{"compound": "Cu4CdZnSn2S8", "space_group": "P-42m", "system": "aluminum atom occupying a tin lattice site (AlSn), 1c position, (x, y, z) = (0, 0, 0.5), growth chemical potentials minimizing the defect's E_form", "method": "r2SCAN with HSE06 band edges", "formation energy with Fermi level in mid gap [eV]": 0.39}
{"compound": "InSiTe", "space_group": "R-3m", "system": "hydrogen in an interstitial position (H_i), under the most favorable growth conditions for the defect", "method": "r2SCAN+rVV10 with HSE06 band edges", "formation energy with Fermi level in mid gap [eV]": 1.51}